crystal; symmetry; case; theory; remark; result
NaAuBr2; R-3m, No. 166; -; LDA; doubtful; harmonic average of the effective mass of holes over crystal directions 1.548 m_e
Pb4SSe2Te; C2/m, No. 12; (001)-plane biaxial strain: +0.75%; rev-vdW-DF2; doubtful; harmonic average of the effective mass of holes over crystal directions 0.124 m_e
AgCuAl2Se2Te2; C2, No. 5; -; r2SCAN; doubtful; harmonic average of the effective mass of holes over crystal directions 0.385 m_e
Tl3Bi3Te5Se; Cm, No. 8; -; r2SCAN; -; "harmonic average of the effective mass of holes over crystal directions 0.207 m_e; modulus of rigidity (Hill average) 14.56 GPa; Hill-averaged Young's modulus 37.67 GPa; Poisson's ratio (Voigt–Reuss–Hill average) 0.294; longitudinal sound velocity vl (polycrystalline) 2.547 km/s"
Cd2InTaO6; R3, No. 146; -; PBEsol; -; harmonic average of the effective mass of holes over crystal directions 3.100 m_e
Cd4Zn4Se7Te; Pmm2, No. 25; -; PBEsol; -; harmonic average of the effective mass of holes over crystal directions 0.172 m_e
ZnAl2Se4; R-3m; +2% biaxial strain in the (0001) plane; r2SCAN-L; -; harmonic average of the effective mass of holes over crystal directions 0.802 m_e
HgMg4Se2Te3; R3m, No. 160; -; SOGGA; -; harmonic average of the effective mass of holes over crystal directions 0.229 m_e